- Sr<sub>3</sub>Ga<sub>4</sub>Sn<sub>4</sub> [Immm]: DFT-r2SCAN spectral reflectance R(λ) at 450 nm 54 %, spectral reflectance R(λ) at 550 nm 51 %, spectral reflectance R(λ) at 633 nm 49 %, spectral reflectance R(λ) at 650 nm 48 %
- Ba<sub>2</sub>ScPd<sub>4</sub>Sn<sub>3</sub> [P-4m2]: DFT-r2SCAN DOS at the Fermi level (SOC included) 0.53 per eV per atom
- Sr4RhO6 [R-3c]: DFT-r2SCAN shear modulus 55.1 GPa, E 141 GPa, transverse contraction ratio 0.28, mass per unit volume 5.64 g/cm3, modulus of hydrostatic compression 104 GPa, universal elastic anisotropy (A<sub>U</sub>) 0.21
- CaZnF<sub>5</sub> [C2/c]: DFT-r2SCAN (remark: has imaginary modes; without LO-TO splitting) highest phonon wavenumber at q = 0 (without LO–TO splitting) 577 1/cm
- Al2(CN2)3 [R-3c], N on Al's site, in equilibrium with the phases into which the crystal would decompose: r2SCAN with HSE06 band edges charge-state +2 formation energy (E<sub>F</sub> at the VB maximum) 6.57 eV, charge-state 0 formation energy (E<sub>F</sub> at the VB maximum) 7.00 eV, charge-state -1 formation energy (E<sub>F</sub> at the VB maximum) 9.02 eV
- MnBC5O5Cl2 [Fdd2]: r2SCAN+U+rVV10 electron mass parallel to the c-axis 2.1 m_0, electron effective mass along a 2.5 m_0, b-axis electron effective mass 5.9 m_0
- BaAuGa<sub>2</sub>Si [I4mm]: DFT-PBEsol product of resistivity and electron mean free path in the ab plane 14.29 10⁻¹⁶ Ω m², ρ × λ parallel to the c axis 27.00 10⁻¹⁶ Ω m², Hill-averaged Poisson ratio 0.315, longitudinal wave velocity of the polycrystalline aggregate 3.773 km s⁻¹, transverse elastic wave velocity in the polycrystal 1.962 km s⁻¹, elastic-constant Debye temperature T<sub>D</sub> 235.9 K
- MgCr4O8 [R-3m]: r2SCAN+U (remark: has imaginary modes) maximum imaginary frequency in the phonon spectrum (given as negative) -71 1/cm
- Fe<sub>4</sub>Ga<sub>3</sub> [I4/mmm], in the Fe<sub>4</sub>Al<sub>3</sub> lattice: DFT-HSE06 D(E) averaged from about 0.2 eV below to about 0.2 eV above E<sub>F</sub> 0.240 states/eV per atom, spin polarization near the Fermi level -22.49 %, highest spin moment of any atom 3.041 Bohr magnetons
- K<sub>3</sub>SiSe<sub>3</sub> [C2/m]: r2SCAN+rVV10 shifted to the HSE06 gap direct absorption onset at α = 1 μm⁻¹ 3.77 eV, calculated absorption onset relative to the band gap 0.11 eV, direct absorption onset at α = 10 μm⁻¹ 4.13 eV, optical absorption coefficient for vertical transitions at a wavelength of 589 nm 0.00 per μm, theoretical maximum power conversion efficiency of a 0.5 μm thick solar cell from direct absorption 0.3 %
- K3Cm(AsO4)2 [P21/m]: DFT-r2SCAN M<sub>tot</sub> 0.00 μB per formula unit
- La<sub>5</sub>Pt<sub>4</sub>Au [Immm]: DFT-r2SCAN 44 component of the elastic stiffness tensor in Voigt notation 17.8 GPa, 55 component of the elastic stiffness tensor in Voigt notation 45.2 GPa, 66 component of the elastic stiffness tensor in Voigt notation 20.9 GPa
- K<sub>2</sub>CaSnSe<sub>4</sub> [I-42m]: r2SCAN+rVV10 valence-band separation E<sub>v1</sub> − E<sub>v2</sub> 0.05 eV
- Rb4SiO4 [C2/c]: DFT-r2SCAN conduction-band density-of-states effective mass 0.46 m_0, conduction-band effective DOS at 300 K 7.8e+18 per cm³, energy of the next conduction band above the lowest one 1.14 eV, hole effective mass 8.0 m_0, density-of-states mass m<sub>d</sub>* for holes 12 m_0, effective density of states for holes at T = 300 K 1.1e+21 per cm³
- CsGeSb [P63mc], on the lattice of CsSnSb: DFT-PBEsol bulk modulus B 14 GPa
- AuAl2 on SiGe(001): DFT-r2SCAN interface energy 1.08 J m⁻²
- Li<sub>3</sub>ScTiV<sub>3</sub>Co<sub>5</sub>Ge<sub>5</sub> [Cm]: r2SCAN+rVV10 shear modulus 100 GPa, E 248 GPa
- MgPdZn<sub>4</sub> [F-43m]: DFT-r2SCAN average volume of magnesium atoms by Bader partitioning 5.9 Å^3, average volume of palladium atoms by Bader partitioning 21.9 Å^3, average volume of zinc atoms by Bader partitioning 14.8 Å^3
- Ba3SiO [Pm-3m]: r2SCAN+rVV10 number of electrons in occupied 5p states per Ba atom 5.9, occupied Ba 5p band center relative to the Fermi level -14.07 eV, number of electrons in occupied 3p states per Si atom 4.2, occupied Si 3p band center relative to the Fermi level -0.97 eV, number of electrons in occupied 2p states per O atom 5.3, occupied O 2p band center relative to the Fermi level -4.01 eV
- ordered Hg<sub>0.5</sub>Zn<sub>0.5</sub>S [Pmn2<sub>1</sub>], vacant zinc site (Va<sub>Zn</sub>): r2SCAN with HSE06 band edges E(2+/0) - E<sub>VBM</sub> 0.31 eV, E<sub>CBM</sub> - E(2+/0) 1.18 eV, E(0/2−) - E<sub>VBM</sub> 0.62 eV, E<sub>CBM</sub> - E(0/2−) 0.87 eV
- YAsO<sub>3</sub> [R3m]: r2SCAN + SOC spin splitting of the valence band 11 meV, conduction-electron spin splitting 0.00 meV, conduction-band spin-splitting coefficient α 0.07 eV Å
- GePS [Pnna]: r2SCAN+rVV10 average volume of germanium atoms by Bader partitioning 14.8 Å^3, average volume of phosphorus atoms by Bader partitioning 23.8 Å^3, average volume of sulfur atoms by Bader partitioning 28.8 Å^3
- BaScIn<sub>2</sub> [P4/mmm]: DFT-r2SCAN In–In nearest-neighbor distance 3.11 Å, shortest Sc–In bond length 3.11 Å, shortest Ba–In bond length 3.66 Å
- Ti<sub>6</sub>Bi<sub>2</sub>P (10-10) surface [P-62m], 6.3 Å slab: HSEsol+SOC D(E) averaged from about 0.2 eV below to about 0.2 eV above E<sub>F</sub> 0.675 states/eV per atom